Calculated properties

MnCdAl$_2$ in I4/mmm / HSE06 (remark: not the ground state) / magnetic moment 3.91 μB per formula unit
Ti$_3$MoMn$_4$ in Im-3m / r2SCAN / magnetic moment 1.33 μB per formula unit
Mn$_3$Pd$_3$AsP$_2$ in P-62m / r2SCAN (remark: another spin order may be lower) / total spin moment 12.04 μB/formula unit
NiCu in Pm-3m / rSCAN / magnetic moment 0.26 μB per formula unit
Pb2FeTaO6 in I4/m / HSE06 (remark: not the ground state) / net magnetic moment 5.0 μB per formula unit
LaYCF in R3m / r2SCAN / magnetic moment per formula unit 0.00 μB
HfTa$_2$N$_2$ in R-3m / r2SCAN / total magnetic moment per formula unit 0.00 μB
PuIn$_2$ in Fd-3m / HSE06 (remark: another spin order may be lower) / total magnetic moment per formula unit 6.08 μB
FeCoNi in P3m1 / PBE (remark: another spin order may be lower) / total magnetic moment 4.80 μB/formula unit
(P$_4$S$_4$)(NH$_3$)$_2$ in P1 / r2SCAN+rVV10 / net magnetic moment 0.00 μB/formula unit
Zr3TlP2S2 in R-3m / r2SCAN / total magnetic moment per formula unit 0.00 μB
MgCo$_8$CdB$_8$ in Pmmn / r2SCAN / total spin moment 0.00 μB per formula unit
ZnAl$_8$As$_9$ in Imm2 / r2SCAN / magnetic moment per formula unit 0.00 μB
Co$_2$SnWO$_7$ in Cm / PBEsol (remark: another spin order may be lower) / magnetic moment 6.00 μB per formula unit
Sc$_2$C (discandium carbide) in P6$_3$/mmc / r2SCAN / total magnetic moment 0.27 μB per formula unit
MgCdAsCl in I2$_1$2$_1$2$_1$ / r2SCAN+rVV10 / magnetic moment per formula unit 0.00 μB